First-principles data

In2GaF5 (space group C2/c) by r2SCAN+rVV10 and r2SCAN → electron polaron coupling constant α 3.49, electron-polaron binding energy E_b 104 meV, polaron effective mass m*_p (electron) 1.2 m0, Fröhlich coupling constant α for holes 6.18, average LO phonon energy 28 meV
monoclinic MgCu2SiTeSe3 (space group Cm) by r²SCAN → electron polaron coupling constant α 0.223, electron-polaron binding energy E_b 7.8 meV, polaron effective mass m*_p (electron) 0.17 m0, Fröhlich coupling constant α for holes 0.458, binding energy E_pol of a hole polaron 16 meV, average LO phonon energy 35 meV
tetragonal Ca2Ba2Sb2O (space group I4/mmm) by r2SCAN+rVV10 and r2SCAN → electron polaron coupling constant α 0.860, electron-polaron binding energy E_b 21 meV, polaron effective mass m*_p (electron) 0.22 m0, Fröhlich coupling constant α for holes 1.08, binding energy E_pol of a hole polaron 27 meV, polaron-renormalized hole effective mass 0.36 m0
Sr2Zn2O2TeSe (space group P3m1) by r²SCAN → electron polaron coupling constant α 1.05, electron-polaron binding energy E_b 36 meV, polaron effective mass m*_p (electron) 0.28 m0, Fröhlich coupling constant α for holes 1.94, binding energy E_pol of a hole polaron 68 meV
trigonal HfZnN2 (space group P3m1) by r²SCAN → electron polaron coupling constant α 1.57, electron-polaron binding energy E_b 116 meV, polaron effective mass m*_p (electron) 1.4 m0, Fröhlich coupling constant α for holes 1.10, binding energy E_pol of a hole polaron 81 meV, polaron-renormalized hole effective mass 0.75 m0
TiMnRuSb (space group F-43m) by r²SCAN → electron polaron coupling constant α 0.281, electron-polaron binding energy E_b 12 meV, polaron effective mass m*_p (electron) 0.61 m0, Fröhlich coupling constant α for holes 0.233, binding energy E_pol of a hole polaron 9.7 meV, polaron-renormalized hole effective mass 0.44 m0
ZnInGaSe2S2 (space group C2) by r²SCAN → electron polaron coupling constant α 0.570, electron-polaron binding energy E_b 18 meV, polaron effective mass m*_p (electron) 0.22 m0, Fröhlich coupling constant α for holes 1.08, binding energy E_pol of a hole polaron 34 meV, average LO phonon energy 31 meV
InGaN2 (space group I-42d) by r²SCAN → electron polaron coupling constant α 0.241, electron-polaron binding energy E_b 19 meV, polaron effective mass m*_p (electron) 0.096 m0, Fröhlich coupling constant α for holes 0.850, binding energy E_pol of a hole polaron 68 meV
orthorhombic AuSO4 (space group Pbca) by r2SCAN+rVV10 and r2SCAN → electron polaron coupling constant α 4.56, average LO phonon energy 60 meV
tetragonal Al2MgSiN4 (space group I-42m) by r²SCAN → electron polaron coupling constant α 0.801, electron-polaron binding energy E_b 89 meV, polaron effective mass m*_p (electron) 0.46 m0, average LO phonon energy 110 meV
triclinic KHC4O4Cl2 (space group P1) by r²SCAN → electron polaron coupling constant α 8.72, Fröhlich coupling constant α for holes 9.36, average LO phonon energy 49 meV
CdI2-type MgI2 (space group P-3m1) by r2SCAN+rVV10 and r2SCAN → electron polaron coupling constant α 1.62, electron-polaron binding energy E_b 51 meV, polaron effective mass m*_p (electron) 0.69 m0, Fröhlich coupling constant α for holes 2.71, binding energy E_pol of a hole polaron 86 meV
monoclinic Mo2ScO7F (space group P2/c) by r²SCAN → electron polaron coupling constant α 3.01, electron-polaron binding energy E_b 236 meV, average LO phonon energy 76 meV
tetragonal perovskite SnTiO3 by r²SCAN → electron polaron coupling constant α 3.04, electron-polaron binding energy E_b 167 meV, Fröhlich coupling constant α for holes 1.85, binding energy E_pol of a hole polaron 100 meV, polaron-renormalized hole effective mass 0.82 m0, average LO phonon energy 53 meV
tetragonal NbN (space group I41md) by r²SCAN → electron polaron coupling constant α 0.055, electron-polaron binding energy E_b 3.7 meV, polaron effective mass m*_p (electron) 0.52 m0, Fröhlich coupling constant α for holes 0.067, binding energy E_pol of a hole polaron 4.5 meV, polaron-renormalized hole effective mass 0.89 m0
orthorhombic TiBi2O5 (space group Cmc21) by r²SCAN → electron polaron coupling constant α 2.17, electron-polaron binding energy E_b 114 meV, polaron effective mass m*_p (electron) 0.87 m0, Fröhlich coupling constant α for holes 4.03, binding energy E_pol of a hole polaron 215 meV, average LO phonon energy 51 meV
Ba4Sb2O (space group I4mm) by r2SCAN+rVV10 and r2SCAN → electron polaron coupling constant α 1.04, electron-polaron binding energy E_b 23 meV, polaron effective mass m*_p (electron) 0.28 m0, Fröhlich coupling constant α for holes 1.30, binding energy E_pol of a hole polaron 28 meV, polaron-renormalized hole effective mass 0.47 m0
NaLi2Sb (space group Fm-3m) by r²SCAN → electron polaron coupling constant α 0.771, electron-polaron binding energy E_b 21 meV, polaron effective mass m*_p (electron) 0.32 m0, Fröhlich coupling constant α for holes 1.00, binding energy E_pol of a hole polaron 28 meV, polaron-renormalized hole effective mass 0.54 m0
NbCoSn (space group F-43m) by r²SCAN → electron polaron coupling constant α 0.363, electron-polaron binding energy E_b 14 meV, polaron effective mass m*_p (electron) 1.5 m0, average LO phonon energy 39 meV
Mg6NiO8 (space group Fm-3m) by r2SCAN+U → electron polaron coupling constant α 2.10, electron-polaron binding energy E_b 170 meV, polaron effective mass m*_p (electron) 1.6 m0, Fröhlich coupling constant α for holes 4.05, binding energy E_pol of a hole polaron 337 meV, polaron-renormalized hole effective mass 13 m0
Sr2HoSbO6 (space group P21/c) by r²SCAN → electron polaron coupling constant α 2.10, electron-polaron binding energy E_b 129 meV, polaron effective mass m*_p (electron) 0.63 m0, average LO phonon energy 60 meV
In7GaP8 (space group F-43m) by r2SCAN+rVV10 and r2SCAN → electron polaron coupling constant α 0.126, electron-polaron binding energy E_b 5.4 meV, polaron effective mass m*_p (electron) 0.092 m0, Fröhlich coupling constant α for holes 0.292, binding energy E_pol of a hole polaron 13 meV, polaron-renormalized hole effective mass 0.54 m0
monoclinic V2Ba3Li2O7Cl4 (space group C2/m) by r²SCAN → electron polaron coupling constant α 14.3, average LO phonon energy 31 meV
orthorhombic CdKCl3 (space group Pnma) by r2SCAN+rVV10 and r2SCAN → electron polaron coupling constant α 2.94, electron-polaron binding energy E_b 77 meV, polaron effective mass m*_p (electron) 0.79 m0, average LO phonon energy 25 meV